Computed values

La2YLuPSbBi2 (space group Pm) was studied in rev-vdW-DF2, where its unit cell volume (Z = 1) equals 247.8 Å³ and its volume per atom equals 30.97 Å³.

double perovskite Gd2NiRuO6 was studied in r2SCAN+U, where its volume of the unit cell equals 231.6 Å³ and its number of formula units Z equals 2.

indium antimonide (space group P-6m2) was studied in DFT (r2SCAN), where its volume of the conventional unit cell (2 atoms) equals 54.04 Å³ and its volume per atom equals 27.02 Å³.

Within MACE-MPA-0 (machine-learned potential), Sr4PdO6 (space group R-3c) is found to have a unit-cell volume (hexagonal axes) of 1006 Å³ and a number of atoms in the cell of 66.